Calculated properties

## Gd2(CN2)3 (C2/m)
DFT-r2SCAN results
largest atomic magnetic moment: 6.89 μ_B
saturation magnetisation μ_0M_s: 0.00 T
energy of the lowest non-ferromagnetic order relative to the ferromagnetic state: -2 meV per magnetic atom